DFT results

formula  space group  method  heat of formation [eV per atom]
Pt2HfSi  Cmcm, #63  r2SCAN meta-GGA  -1.1